First-principles data

| Compound | Space group | Functional | Site-resolved magnetic moment (Cu) [μB] |
|---|---|---|---|
| C₁₀H₈CuN₁₀ | P2₁/c | r2SCAN+rVV10 | 0.68 |